Calculated properties

Q: What does r2SCAN+rVV10 give for glassy tin zinc hafnium oxide (Zn/(Sn+Zn+Hf) = 0.27, Hf/(Sn+Zn+Hf) = 0.07) (remark: a learned potential made the glass)?
A: The mass density (ρ) is 6.634 g/cm³, the modulus of elasticity in tension is 126.913 GPa, the avg. CN of cations is 5.541, the average nearest-neighbor bond length is 2.059 Å and the per-atom formation energy is -1.871 eV per atom.

Q: What does r2SCAN give for SnRhSc (space group P6_3/mmc)?
A: The reflectance (λ = 450 nm) is 46 %, the reflectance (λ = 550 nm) is 47 %, the reflectance (λ = 633 nm) is 50 % and the reflectance (λ = 650 nm) is 51 %.

Q: What does r2SCAN give for erbium trialuminide (ErAl3) (space group Pm-3m)?
A: The imaginary dielectric function ε2 (interband only) at 0.5 eV is 4.2, the imaginary dielectric function ε2 (interband only) at 0.75 eV is 6.7, the imaginary dielectric function ε2 (interband only) at 1 eV is 12, the imaginary dielectric function ε2 (interband only) at 1.25 eV is 15, the imaginary dielectric function ε2 (interband only) at 1.5 eV is 16 and the imaginary dielectric function ε2 (interband only) at 2 eV is 34.

Q: What does r2SCAN give for Ra3SrZn2W2O12 (space group R3m)?
A: The formation energy per atom is -2.62 eV per atom.

Task: estimate the r2SCAN+U result for NpRb2I2Cl4 (space group I4/mmm).
Answer: formation energy per atom -1.95 eV per atom

Q: What does HSE06 give for the (100) surface of strontium pyrotantalate (Sr2Ta2O7) (space group Cmcm) (Sr2Ta2O7 termination above Sr2Ta2O7, from the bulk band edges)?
A: The surface EA is 1.72 eV.

Task: estimate the HSE06 result for ZnBaSi (space group P-6m2).
Answer: computed E_gap 0.00 eV

Q: What does r2SCAN give for ZnAg3Ca (space group I4mm)?
A: The ε′(633 nm) is -16 and the imaginary dielectric function ε2(633 nm) is 9.2.